DFT results

r2SCAN run on Y6Zn2S (space group P21/c) finished: mean atoms-in-molecules (AIM) basin volume for Y = 23.3 Å^3, mean atoms-in-molecules (AIM) basin volume for Zn = 38.2 Å^3, mean atoms-in-molecules (AIM) basin volume for S = 26.7 Å^3
r2SCAN run on ScFe6P4 (space group P-6m2) finished: mean atoms-in-molecules (AIM) basin volume for Sc = 9.9 Å^3, mean atoms-in-molecules (AIM) basin volume for Fe = 10.2 Å^3, mean atoms-in-molecules (AIM) basin volume for P = 15.1 Å^3
r²SCAN+rVV10 run on PdSeO3 (space group P21/m) finished: mean atoms-in-molecules (AIM) basin volume for Pd = 17.9 Å^3, mean atoms-in-molecules (AIM) basin volume for Se = 15.3 Å^3, mean atoms-in-molecules (AIM) basin volume for O = 13.7 Å^3
r2SCAN run on KCd(NO2)3 (space group R3) finished: mean atoms-in-molecules (AIM) basin volume for K = 21.2 Å^3, mean atoms-in-molecules (AIM) basin volume for Cd = 14.1 Å^3, mean atoms-in-molecules (AIM) basin volume for N = 8.9 Å^3, mean atoms-in-molecules (AIM) basin volume for O = 14.7 Å^3
r2SCAN run on LaCu3Si (space group I4mm) finished: mean atoms-in-molecules (AIM) basin volume for La = 21.0 Å^3, mean atoms-in-molecules (AIM) basin volume for Cu = 15.5 Å^3, mean atoms-in-molecules (AIM) basin volume for Si = 17.9 Å^3
r2SCAN run on Ba3Rh7In2 (space group R-3m) finished: mean atoms-in-molecules (AIM) basin volume for Ba = 22.8 Å^3, mean atoms-in-molecules (AIM) basin volume for Rh = 20.2 Å^3, mean atoms-in-molecules (AIM) basin volume for In = 17.2 Å^3
r²SCAN+rVV10 run on Na2CaPbCl6 (space group R3) finished: mean atoms-in-molecules (AIM) basin volume for Na = 9.1 Å^3, mean atoms-in-molecules (AIM) basin volume for Ca = 13.4 Å^3, mean atoms-in-molecules (AIM) basin volume for Pb = 24.6 Å^3, mean atoms-in-molecules (AIM) basin volume for Cl = 34.7 Å^3
r2SCAN run on V2O3(SO4)2 (space group P21/c) finished: mean atoms-in-molecules (AIM) basin volume for V = 6.7 Å^3, mean atoms-in-molecules (AIM) basin volume for S = 3.4 Å^3, mean atoms-in-molecules (AIM) basin volume for O = 15.1 Å^3
r2SCAN run on SrRh4Sb12 (space group Im-3) finished: mean atoms-in-molecules (AIM) basin volume for Sr = 19.8 Å^3, mean atoms-in-molecules (AIM) basin volume for Rh = 19.7 Å^3, mean atoms-in-molecules (AIM) basin volume for Sb = 26.4 Å^3
r²SCAN+rVV10 run on C6H5HgN5S2 (space group C2/c) finished: mean atoms-in-molecules (AIM) basin volume for Hg = 22.7 Å^3, mean atoms-in-molecules (AIM) basin volume for C = 9.6 Å^3, mean atoms-in-molecules (AIM) basin volume for N = 17.7 Å^3, mean atoms-in-molecules (AIM) basin volume for H = 5.0 Å^3, mean atoms-in-molecules (AIM) basin volume for S = 28.3 Å^3
r²SCAN+rVV10 run on C20H16Cl2O4 (space group P-1) finished: mean atoms-in-molecules (AIM) basin volume for C = 9.8 Å^3, mean atoms-in-molecules (AIM) basin volume for H = 6.0 Å^3, mean atoms-in-molecules (AIM) basin volume for O = 15.0 Å^3, mean atoms-in-molecules (AIM) basin volume for Cl = 29.5 Å^3
r²SCAN+rVV10 run on K6WP4 (space group P63mc) finished: mean atoms-in-molecules (AIM) basin volume for K = 23.1 Å^3, mean atoms-in-molecules (AIM) basin volume for W = 17.9 Å^3, mean atoms-in-molecules (AIM) basin volume for P = 42.9 Å^3